DFT results

| Crystal | Symmetry | System | Method | Result |
|---|---|---|---|---|
| RaPb<sub>2</sub>Bi<sub>2</sub>Sb<sub>2</sub> | R-3m | - | r2SCAN+rVV10 | density 8.37 g/cm³; energy above competing phases 5 meV/atom; cohesive energy 3.03 eV/atom; states at Fermi level 0.03 per eV per atom |
| V<sub>2</sub>C | P-3m1 | constrained to the Nb<sub>2</sub>C lattice | GGA-PBE | density of states within about 0.2 eV of the Fermi level 0.877 states/eV per atom; mean Fermi velocity 1.811 10⁵ m/s |
| Y2SbP | P4/mmm | - | GGA-PBEsol | density 5.396 g/cm³; mean distance to the nearest neighbour 2.939 Å; mean distance from Sb to its 6 nearest neighbours 2.941 Å; mean distance from P to its 6 nearest neighbours 2.941 Å |
| NaCuNb<sub>2</sub>S<sub>4</sub> | P-6m2 | - | r2SCAN meta-GGA | density 4.84 g/cm³; energy above competing phases 47 meV/atom; cohesive energy 4.89 eV/atom; states at Fermi level 0.05 per eV per atom |